Computed values

Ta6S [P-1, no. 2] by r2SCAN meta-GGA → unscreened plasma energy of free electrons 2.00 eV, least unscreened plasma energy over polarisations 1.70 eV, lowest plasmon 22.13 eV, sunlight absorbed by an opaque piece 42 %, daylight through a 10 nm film 17 %, width of hyperbolic range 0.00 eV
Sr2CuInO3S [P4/nmm, no. 129], conduction electrons by HSE06 + SOC → highest power factor over relaxation time (300 K) 2.1 ×10¹⁰ W/(m K² s), highest power factor over relaxation time (600 K) 5.6 ×10¹⁰ W/(m K² s), highest power factor over relaxation time (900 K) 9.3 ×10¹⁰ W/(m K² s)
Ba6Se3SBr2 [C2/m, no. 12] by r2SCAN+rVV10 → mean Bader basin volume (Ba) 29.3 Å³, mean Bader basin volume (Se) 41.9 Å³, mean Bader basin volume (S) 38.8 Å³, mean Bader basin volume (Br) 39.4 Å³
Co2B [I4/mcm, no. 140], (100) face, 7.4 Å slab by DFT (PBEsol) → density of states within about 0.2 eV of the Fermi level 1.182 states/eV per atom, spin polarisation near the Fermi level -60.88 %, largest spin moment on one atom 1.339 μB
CuAu-I ordered InGaAs2 [P-4m2], vacancy of As next to a vacancy of Ga, an ordered alloy by r2SCAN meta-GGA (remark: at or just beyond a band edge in HSE06) → transition level above valence band (+1/0) -0.07 eV
CsNbS6 [Cc, no. 9] by r2SCAN+rVV10 → energy above hull 4 meV/atom, cohesive energy 4.10 eV/atom, density 3.25 g/cm³
TaZnAl4 [Pmmm, no. 47] by r2SCAN meta-GGA → electrons per atom (filled shells, Ta 5d) 4.4, band centre from the Fermi level (filled shells, Ta 5d) -2.28 eV, electrons per atom (filled shells, Zn 3d) 9.9, band centre from the Fermi level (filled shells, Zn 3d) -7.95 eV, electrons per atom (filled shells, Al 3p) 2.3, band centre from the Fermi level (filled shells, Al 3p) -4.12 eV
KNaCe2Se4 [P2/m, no. 10] by r2SCAN+rVV10 → largest spin moment within a sphere 1.02 μB